Simulation summary

With r²SCAN, we obtain for orthorhombic Co₂FeO₄ (Imma) a unit cell volume (28 atoms) of 274.4 Å³ and a volume per atom of 9.800 Å³.